Simulation summary

Crystal	Symmetry	Functional	Result
Sn5In	#22	PET-OMat-S (machine-learned potential)	cell volume 675.8 Å³; number of atoms in the cell 24; volume per atom 28.16 Å³
TlP2N3F2	#150	DFT (r2SCAN)	cell volume 110.2 Å³; number of atoms in the cell 8
Sn2Mg3Li2	#72	DFT (r2SCAN)	cell volume (Z = 4) 625.5 Å³
Al4Pt2Ti	#166	MACE-MPA-0 (machine-learned potential)	cell volume (hexagonal axes, 21 atoms) 334.6 Å³
AgVTeO6	P-31c	DFT (r2SCAN)	cell volume 226.4 Å³; number of atoms in the cell 18
Mg5AsP7	#8	DFT (r2SCAN)	cell volume 484.7 Å³; number of formula units Z 2; volume per atom 18.64 Å³
Ta3La3N8	#123	DFT (r2SCAN)	cell volume (Z = 1) 198.1 Å³
NiAl	P6/mmm	SCAN	cell volume (Z = 3) 80.78 Å³; volume per atom 13.46 Å³
TiSnS4	P3m1	r2SCAN+rVV10	cell volume (Z = 1) 128.8 Å³
PdBaO2	#123	DFT (PBEsol)	cell volume (Z = 1) 62.80 Å³; volume per atom 15.70 Å³
AlCu2Ni	#10	DFT (PBE)	cell volume (4 atoms) 48.86 Å³
Cu4Pt5Co	#123	DFT (r2SCAN)	cell volume 134.6 Å³; number of formula units Z 1; volume per atom 13.46 Å³
Al5Cu2Ag	#8	DFT (r2SCAN)	cell volume (Z = 2) 236.0 Å³
Hf3RuPd2	P4/mmm	DFT (r2SCAN)	cell volume (6 atoms) 106.2 Å³
TaSe3	#11	r2SCAN+rVV10	cell volume (Z = 2) 170.6 Å³; volume per atom 21.32 Å³
B-type Sc2O3	#12	DFT (PBEsol)	cell volume (Z = 6) 327.1 Å³
Al2PAs	#8	GFN1-xTB (tight binding)	cell volume 514.5 Å³; number of formula units Z 6
CsRbSnCl6	P312	r2SCAN+rVV10	cell volume (Z = 1) 335.2 Å³
CdAg2SiTe3Se	#8	DFT (r2SCAN)	cell volume 480.2 Å³; number of atoms in the cell 16; volume per atom 30.01 Å³
HfZrN2	C2/m	PET-OMat-S (machine-learned potential)	cell volume (16 atoms) 191.0 Å³; volume per atom 11.94 Å³
NiGe4	#125	DFT (PBEsol)	cell volume (Z = 2) 163.8 Å³
Sn4CdZn3As6Sb2	#1	PET-MAD-S 1.6+D3(BJ) (machine-learned potential)	cell volume (16 atoms) 432.4 Å³
WUO6	#148	HSE06+D3	cell volume (hexagonal axes) 340.3 Å³; number of atoms in the cell 24
BiY2S2	#139	rMS-RPBEl	cell volume 287.7 Å³; number of formula units Z 2